Q: What does r2SCAN+rVV10 give for C₁₈H₁₄N₄S₃ (C2/c)?
A: The energy of formation is 0.04 eV per atom.

Task: estimate the r2SCAN result for AmLi₂N₂ (P3̄m1).
Answer: energy of formation -0.89 eV per atom

Task: estimate the PET-OMAD-S (machine-learned potential) result for SnY₄GeSe₂ (P2/m).
Answer: energy of formation -1.38 eV per atom

Task: estimate the PBE0 result for rock-salt LiBr (Fm-3m).
Answer: energy of formation -1.69 eV per atom
Experiment gives it a formation enthalpy of -1.81 eV/atom (cubic).

Task: estimate the HSE06 result for PbUSr₂O₆ (Fm3̄m) (remark: doubtful: it includes the strain energy of another functional's geometry).
Answer: energy of formation -2.61 eV per atom

Q: What does r2SCAN give for Ga₂ZnMg (Cmcm)?
A: The energy of formation is -0.07 eV per atom.

Task: estimate the PBEsol result for KYSeTe (R3m).
Answer: energy of formation -1.57 eV per atom

Q: What does PBEsol+D3(BJ) give for Ba2GeTe4 (P21/m) (remark: doubtful: it includes the strain energy of another functional's geometry)?
A: The energy of formation is -0.97 eV per atom.

Q: What does LDA give for Cd6ZnSe3Te4 (R3m) (remark: doubtful: it includes the strain energy of another functional's geometry)?
A: The energy of formation is -0.42 eV per atom.

Q: What does r2SCAN give for BaLa2WO7 (P21/c)?
A: The energy of formation is -3.28 eV per atom.

Q: What does r2SCAN+U give for V₂Tl₃F₇ (I4/mmm)?
A: The energy of formation is -2.48 eV per atom.

Q: What does r2SCAN+U give for UFeSr₂O₆ (P2₁/c)?
A: The energy of formation is -3.00 eV per atom.

Q: What does r2SCAN give for NdNaCs₂F₆ (Fm3̄m)?
A: The energy of formation is -3.52 eV per atom.

Task: estimate the r2SCAN+rVV10 result for Pa2Se4Br (Ima2).
Answer: energy of formation -1.54 eV per atom

Q: What does r2SCAN give for cubic antiperovskite Na₃OCl?
A: The energy of formation is -1.65 eV per atom.

Task: estimate the r2SCAN+rVV10 result for K2SnS3 (Pnma).
Answer: energy of formation -1.07 eV per atom

Q: What does r2SCAN give for IrRh₃Fe (P2₁/m)?
A: The energy of formation is -0.08 eV per atom.

Q: What does SOGGA give for Sr2Au2Sb (P4/mbm)?
A: The energy of formation is -0.69 eV per atom.

Q: What does SevenNet-0 (machine-learned potential) give for Mg₂BaAs₂O₈ (R3̄)?
A: The energy of formation is -2.17 eV per atom.

Q: What does r2SCAN+rVV10 give for Tl₇SbSe₆ (R3)?
A: The energy of formation is -0.35 eV per atom.

Q: What does r2SCAN give for Zn₅MgTe₆ (P3m1)?
A: The energy of formation is -0.63 eV per atom.

Q: What does r2SCAN give for InPdF₅ (P6₃/mmc)?
A: The energy of formation is -1.94 eV per atom.

Q: What does r2SCAN give for Fe₅Ta₃B₂ (P4/mbm)?
A: The energy of formation is -0.26 eV per atom.

Q: What does r2SCAN give for AgSi₂BO₆ (C2/c)?
A: The energy of formation is -2.45 eV per atom.

Task: estimate the r2SCAN result for Pt₄Mg₉Y₁₁ (Cmmm).
Answer: energy of formation -0.57 eV per atom

Task: estimate the r2SCAN+rVV10 result for Sn₂Ni₂Ba (C2/m).
Answer: energy of formation -0.43 eV per atom

Task: estimate the RPBE result for ZnBi₂B₂O₇ (Pba2).
Answer: energy of formation -1.64 eV per atom

Q: What does rMS-RPBEl give for HgZnAg₂Pd₄ (P4/mmm)?
A: The energy of formation is -0.20 eV per atom.

Task: estimate the r2SCAN+rVV10 result for Cd5Te4Se (Imm2).
Answer: energy of formation -0.55 eV per atom

Q: What does LDA give for Al₄CoRh₂Ir (R3̄m) (remark: doubtful: it includes the strain energy of another functional's geometry)?
A: The energy of formation is -0.92 eV per atom.

Q: What does LDA give for BaSF (C2/m)?
A: The energy of formation is -2.85 eV per atom.

Task: estimate the MACE-MPA-0 (machine-learned potential) result for Na₃P (Pm3̄m).
Answer: energy of formation -0.24 eV per atom
Experimentally, Na3P (Na3As type, P63/mmc) has a formation enthalpy of -32 kcal/mol.